Computed values

Task: estimate the r²SCAN+rVV10 with HSE06 band edges result for bismuth on the indium site in BiInS$_{3}$ in Pnma (at the defect's most favorable μ limit) (remark: further charges may be stable).
Answer: defect formation energy ΔH$_{D}$,q (q = +2, E$_{F}$ = E$_{V}$) -0.66 eV, defect formation energy ΔH$_{D}$,q (q = +1, E$_{F}$ = E$_{V}$) -0.31 eV and defect formation energy ΔH$_{D}$,q (q = 0, E$_{F}$ = E$_{V}$) 0.28 eV

Task: estimate the r²SCAN+rVV10 result for RbSbSe2 in P-1.
Answer: energy separation between the two highest valence bands 0.04 eV